## antiperovskite Sc$_{3}$InN
AM05 results
cell volume V (5 atoms): 87.07 Å³
volume per atom: 17.41 Å³

## tetragonal In$_{5}$GaTe$_{8}$ (#82)
PBEsol results
cell volume V: 888.9 Å³
number of formula units Z: 2

## tetragonal manganese telluride (MnTe) (#119)
SevenNet-0 (machine-learned potential) results
cell volume V: 129.4 Å³
number of atoms in the cell: 4

## Ba3MoO6 (C2/m)
HISS+SOC results
cell volume V (Z = 2): 331.3 Å³

## ReSi (P213)
r2SCAN results
cell volume V (8 atoms): 108.5 Å³

## Sc6SnSi2Te3 (C2/m)
PET-OMAD-S (machine-learned potential) results
cell volume V (Z = 2): 552.3 Å³

## HfV5 (P-3m1)
HSE06 results
cell volume V: 87.77 Å³
number of atoms in the cell: 6

## tetragonal Ag$_{2}$InAlSe$_{4}$ (#82)
HSE06+D3 results
cell volume V: 404.0 Å³
number of atoms in the cell: 16

## BaMgZnS3 (Pmn21)
r2SCAN results
cell volume V (Z = 2): 306.4 Å³

## trigonal ZrMoN$_{2}$ (#164)
PET-OMAD-S (machine-learned potential) results
cell volume V: 43.33 Å³
number of formula units Z: 1

## orthorhombic ZnGeO$_{2}$ (#36)
rev-vdW-DF2 results
cell volume V (Z = 4): 190.5 Å³

## orthorhombic AgCu$_{2}$PS$_{4}$ (#31)
r2SCAN results
cell volume V (16 atoms): 294.4 Å³

## orthorhombic Cs$_{2}$MgCdAg$_{2}$S$_{4}$ (#21)
PBEsol results
cell volume V: 537.7 Å³
number of atoms in the cell: 20
volume per atom: 26.89 Å³

## hexagonal BaTa$_{3}$S$_{7}$ (#174)
PBEsol results
cell volume V: 236.3 Å³
number of atoms in the cell: 11

## monoclinic MgCdS$_{2}$ (#6)
PBEsol results
cell volume V: 201.8 Å³
number of formula units Z: 2
volume per atom: 25.22 Å³

## orthorhombic SrZn$_{2}$OS$_{2}$ (#44)
HSE06 results
cell volume V: 235.2 Å³
number of atoms in the cell: 12

## monoclinic K$_{7}$GaAs$_{2}$ (#12)
r2SCAN results
cell volume V: 2135 Å³
number of atoms in the cell: 40

## PdTe (P63mc)
PET-OMAD-S (machine-learned potential) results
remark: doubtful: it relaxed to a cell whose proportions differ from the given one's by over 8%
cell volume V: 106.3 Å³
number of formula units Z: 2
volume per atom: 26.58 Å³

## orthorhombic Zr$_{2}$NbSb (#40)
PET-OMAD-S (machine-learned potential) results
cell volume V: 321.1 Å³
number of atoms in the cell: 16

## tetragonal lithium nickel oxide (LiNiO$_{2}$) (#141)
r2SCAN+U results
cell volume V: 266.9 Å³
number of atoms in the cell: 32

## trigonal TiGeSi$_{2}$O$_{8}$ (#156)
MACE-MPA-0 (machine-learned potential) results
cell volume V: 239.0 Å³
number of formula units Z: 1

## triclinic C$_{10}$H$_{6}$S$_{2}$ (#2)
rVV10 results
cell volume V (36 atoms): 399.8 Å³
volume per atom: 11.11 Å³

## monoclinic In$_{6}$Te$_{3}$Se$_{2}$S (#8)
PBE+D3(BJ) results
cell volume V (Z = 2): 678.6 Å³

## tetragonal SrCaCl$_{4}$ (#123)
PBEsol results
cell volume V: 155.5 Å³
number of formula units Z: 1